With DFT-PBEsol, we obtain for Mn2FeSn3 (Cmmm) a bulk modulus of 126 GPa.
With r2SCAN+rVV10, we obtain for C9H6Cu3O9 (P21/m) a bulk modulus of 40 GPa.
Calculations on Mn2NiN (P6_3/mmc) with DFT (r2SCAN) yield a bulk modulus of 153 GPa.
Calculations on In2GeS4 (C2/m) with DFT (r2SCAN) yield a bulk modulus of 58 GPa.